First-principles data

formula & symmetry & system & theory & remark & result \\
\hline
Zr2TiCo3 & Imma & - & r2SCAN+SOC & - & theoretical limit of the magnetic energy product (BH)_max 25 kJ/m³; magnetic polarization J (spin only) 0.36 T \\
rhombohedral BaSr$_{6}$Ca$_{8}$ & R$\bar{3}$ & - & r2SCAN & - & unsigned quadrupole coupling constant (QCC) of Sr 5.89 MHz; highest Sr NQR frequency 0.979 MHz \\
tetragonal Ca$_{2}$MnPd$_{3}$Ge$_{4}$ & P$\bar{4}$m2 & - & r2SCAN & - & E$_{form}$ -0.63 eV atom⁻¹ \\
tetragonal TaNb$_{2}$Sn & P4$_{2}$/mmc & - & PBEsol+SOC & - & resistivity ρ at 300 K 140.0 μΩ cm \\
hexagonal ScMgAu$_{2}$Si$_{2}$ & P$\bar{6}$m2 & - & r2SCAN & - & Drude plasma frequency 4.53 eV; rms Fermi velocity ⟨v_F²⟩^(1/2) 6.71 ×10⁵ m/s; ρλ 17.8 ×10⁻¹⁶ Ω m²; minimum plasma energy ħω_p 4.17 eV; largest principal plasma frequency 4.71 eV; product of resistivity and electron mean free path along the most favourable axis 16.8 ×10⁻¹⁶ Ω m² \\
orthorhombic FeAsP & Pmn2$_{1}$ & - & r2SCAN & signs depend on the cell's orientation & r$_{23}$^el -0.39 pm/V; r$_{33}$^el -0.23 pm/V; r$_{13}$^el -0.40 pm/V; r$_{42}$^el -0.36 pm/V; r$_{51}$^el -0.34 pm/V \\
orthorhombic Ca$_{5}$LaPd$_{6}$ & Cmmm & - & r2SCAN & - & reflectivity (450 nm) 43 %; reflectivity (550 nm) 61 %; reflectivity (633 nm) 67 %; reflectivity (650 nm) 68 % \\
rhombohedral HgCdPo$_{2}$ & R3m & - & r2SCAN+rVV10 & - & theoretical E$_{gap}$ 0.00 eV \\
olivine-type Ca$_{2}$GeS$_{4}$ & - & - & r2SCAN+rVV10 & - & theoretical volume deformation potential of the minimum direct band gap -0.70 eV; incompressibility K 45.4 GPa \\
monoclinic NbVO$_{4}$ & C2/m & - & r2SCAN+U & - & atomic volume 12.8 Å³ per atom \\
monoclinic Fr$_{5}$TlF$_{6}$ & C2/m & - & r2SCAN & - & E$_{hull}$ 22 meV per atom; mass density 7.11 g/cc; spin-orbit-corrected formation energy per atom -2.584 eV atom⁻¹ \\
AgV3O8 & P21/m & - & r2SCAN & - & E$_{hull}$ 0.0 meV per atom; E$_{coh}$ per atom 5.53 eV atom⁻¹; mass density 4.32 g/cc \\
Al4As3Sb & Pmm2 & +1% biaxial strain in the (001) plane, other dimensions held & PBEsol & - & strain-induced change in total energy 2.150 meV per atom; average in-plane normal stress (+ tensile, − compressive) 1.436 GPa \\
monoclinic Al(OH)$_{2}$Br·2H$_{2}$O & C2/c & electron transport & HSE06+SOC & - & thermopower S with 1e+18 carriers/cm³ at 600 K -478 μV K⁻¹; thermopower S with 1e+19 carriers/cm³ at 600 K -283 μV K⁻¹; thermopower S with 1e+20 carriers/cm³ at 600 K -113 μV K⁻¹ \\
tetragonal indium(III) telluride & I4$_{1}$md & Sb$_{\mathrm{Te}}$ defect, 8b (0, 0.24, 0.23) & HSE06 & - & transition level ε(0/+1) measured from the VBM 0.55 eV; transition level ε(0/+1) measured down from the CBM 1.36 eV; transition level ε(−1/0) measured from the VBM 0.56 eV; transition level ε(−1/0) measured down from the CBM 1.36 eV \\
orthorhombic CsCeF$_{4}$ & Pnma & - & r2SCAN+U & - & net magnetic moment μ 0.17 μ_B/atom \\
monoclinic Cs$_{2}$Ta$_{3}$Ru$_{2}$MoTe$_{6}$ & Pm & - & vdW-DF3-opt2 & - & E$_{form}$ -0.52 eV atom⁻¹ \\
rhombohedral CdZr$_{2}$N & R$\bar{3}$m & - & HSE06 & doubtful: it includes the strain energy of another functional's geometry & E$_{form}$ -1.05 eV atom⁻¹ \\
hexagonal Pd$_{6}$Ge$_{2}$Sb & P$\bar{6}$2m & - & r2SCAN & - & Drude plasma frequency 4.16 eV; rms Fermi velocity ⟨v_F²⟩^(1/2) 7.84 ×10⁵ m/s; ρλ 23.7 ×10⁻¹⁶ Ω m²; minimum plasma energy ħω_p 4.08 eV; largest principal plasma frequency 4.31 eV; product of resistivity and electron mean free path along the most favourable axis 23.2 ×10⁻¹⁶ Ω m² \\
tetragonal CoAg$_{2}$Cu & P4/mmm & lattice fixed to that of CoPt$_{2}$Cu & PBEsol+DMFT & - & largest persistent d-electron local moment in the paramagnet 1.611 μB; maximum instantaneous local moment of a d shell 1.833 μB \\
ordered Rb0.5K0.5InPb & #99 & - & r2SCAN & - & theoretical energy gap including spin-orbit interaction 0.00 eV \\
BaCuSn3 & I4mm & - & PBEsol & - & E$_{form}$ -0.46 eV atom⁻¹ \\
orthorhombic Cs$_{2}$AgAuCl$_{4}$F$_{2}$ & Fmmm & - & HSE06 & - & atomic volume 29.3 Å³ per atom \\
tetragonal W$_{4}$CrFePtCu & P4/nmm & - & r2SCAN & - & mass density 15.64 g/cc; energy relative to competing phases 100 meV per atom; E$_{coh}$ per atom 6.22 eV atom⁻¹; total density of states (TDOS) at E$_{F}$ 0.43 per eV per atom \\
Ba2P2Se6 & R-3 & - & r2SCAN+rVV10 & - & barium electric field gradient (V$_{zz}$) 7.22 ×10²¹ V/m²; quadrupole asymmetry parameter for barium 0.00; unsigned quadrupole coupling constant (QCC) of Ba 41.2 MHz; highest Ba NQR frequency 20.6 MHz; phosphorus electric field gradient (V$_{zz}$) -0.73 ×10²¹ V/m²; quadrupole asymmetry parameter for phosphorus 0.00 \\
YAg5Te4 & Immm & - & r2SCAN+rVV10 & elastically unstable & elastic stiffness constant C$_{44}$ 7.5 GPa; elastic stiffness constant C$_{55}$ 5.0 GPa; elastic stiffness constant C$_{66}$ -2.7 GPa \\
rhombohedral Li$_{2}$SiSeO$_{6}$ & R3 & - & r2SCAN & - & theoretical E$_{gap}$ 4.01 eV \\
trigonal HfVCl$_{6}$ & P$\bar{3}$1c & - & r2SCAN+U+rVV10 & - & ab-plane hole mass 25 m_e \\
orthorhombic LiScSiO$_{4}$(100) & Pnma & top layer Sc, then 2 O & r2SCAN & - & surface energy σ 2.04 J/m^2 \\
orthorhombic PdAg$_{2}$Zn$_{3}$ & Cmmm & - & r2SCAN & - & Re(ε) at 633 nm -16; dielectric loss factor ε″ at 633 nm wavelength 2.0 \\
monoclinic ScAl$_{3}$N$_{4}$ & Cm & - & HSE06 & - & theoretical E$_{gap}$ 5.03 eV \\
tetragonal Cs$_{3}$Ag$_{2}$Br$_{6}$ & I4/mmm & - & r2SCAN+rVV10 & - & E$_{form}$ -1.32 eV atom⁻¹ \\